Calculated properties

- MgNiIn2 in Cmcm: DFT (r2SCAN) field gradient Vzz (Mg) -1.63 ×10²¹ V/m², field gradient's asymmetry (Mg) 0.97, quadrupole coupling size (Mg) 7.84 MHz, highest NQR line (Mg) 2.09 MHz, field gradient Vzz (Ni) -0.80 ×10²¹ V/m², field gradient's asymmetry (Ni) 0.47